Ag3Zn7 [C2/m]; DFT (r2SCAN); elastic constant (C11): 153 GPa; elastic constant (C12): 91.5 GPa; elastic constant (C13): 59.9 GPa; elastic constant (C22): 120 GPa; elastic constant (C23): 93.6 GPa; elastic constant (C33): 151 GPa